Ir2NiGa [P4/mmm] / PBEsol / lowest q = 0 optical phonon frequency ν_opt (minus sign if imaginary) 67.05 1/cm
Pt3Cd [Pm-3m], +1.6% biaxial strain in the (001) plane, other dimensions held / HSE06 / lowest q = 0 optical phonon frequency ν_opt (minus sign if imaginary) 103.4 1/cm
Co3Al [Fm-3m] / PBEsol / lowest q = 0 optical phonon frequency ν_opt (minus sign if imaginary) 242.2 1/cm
Zr2AuAs4 [P-4m2], cell parameters taken from Zr2CuAs4 / PBEsol / lowest q = 0 optical phonon frequency ν_opt (minus sign if imaginary) 68.60 1/cm
RbAsS2 [Cc], biaxial ε∥ = -1%, (010) plane / PBEsol / lowest q = 0 optical phonon frequency ν_opt (minus sign if imaginary) 28.53 1/cm / average high-frequency dielectric constant 4.398 / directionally averaged long-wavelength refractive index 2.097
Pb3Sn3Se2Te4 [C2/m], biaxial ε∥ = -3%, (010) plane / r2SCAN (remark: doubtful: differences from other cells or methods may come from unequal k-meshes, smearings or other settings) / lowest q = 0 optical phonon frequency ν_opt (minus sign if imaginary) -47.50 1/cm
CsZnSb [P63/mmc] / SevenNet-0+D3(BJ) (machine-learned potential) / lowest q = 0 optical phonon frequency ν_opt (minus sign if imaginary) 21.21 1/cm
Al2Ga2P2NSb [Pmm2] / HSE06 / lowest q = 0 optical phonon frequency ν_opt (minus sign if imaginary) 68.39 1/cm
MgLi2SiS4 [I-42m] / N12 / lowest q = 0 optical phonon frequency ν_opt (minus sign if imaginary) 119.5 1/cm / average high-frequency dielectric constant 4.003 / directionally averaged long-wavelength refractive index 2.001 / ne − no -0.030
Pd5Pb [C2/m] / r2SCAN / lowest q = 0 optical phonon frequency ν_opt (minus sign if imaginary) 77.65 1/cm
AgInZrTe3 [P21/m] / r2SCAN / lowest q = 0 optical phonon frequency ν_opt (minus sign if imaginary) 28.22 1/cm
LaCuOTe [P4/nmm] / PBEsol / lowest q = 0 optical phonon frequency ν_opt (minus sign if imaginary) 27.23 1/cm